At the optPBE-vdW level, Cl8 Mn3 Na2 (R3̄m) (ferromagnetic alignment) shows a calculated VBM–CBM gap of 1.8 eV. According to r2SCAN+rVV10, Dy1 Nd2 Rb3 Se6 (C2/m) (remark: 4f levels left out) has a calculated VBM–CBM gap of 2.2 eV. At the HSE06 level, B1 Ba1 F10 V1 (Pnma) shows a calculated VBM–CBM gap of 4.8 eV. At the HSE06 level, B2 Cs1 Cu1 F8 (R3̄) shows a calculated VBM–CBM gap of 4.3 eV. At the PBEsol level, Ca1 O3 Sb1 (R3̄) (+1.5% [112̄0]/[0001] shear strain) shows a calculated VBM–CBM gap of 1.5 eV. At the HSE12s level, CaLaIrNi (Amm2) shows a calculated VBM–CBM gap of 0.0 eV. At the AK13 level, Pb4 Se2 Sn3 Te5 (R3m) shows a calculated VBM–CBM gap of 0.8 eV. According to G0W0 with spin-orbit coupling, ordered ZnSe₀.₅S₀.₅ (P4̄m2) has a calculated VBM–CBM gap of 3.0 eV. According to r²SCAN, B2 Ge1 Nb5 (I4/mcm) has a calculated VBM–CBM gap of 0.0 eV. At the optB86b-vdW level, corundum-type Mg₄Ta₂O₉ shows a calculated VBM–CBM gap of 4.3 eV. According to HSE06, F6 Mg1 Rb2 V1 (Fm3̄m) has a calculated VBM–CBM gap of 4.3 eV. At the HSE06 level, Be2 F8 Fr3 (R3̄m) shows a calculated VBM–CBM gap of 0.0 eV.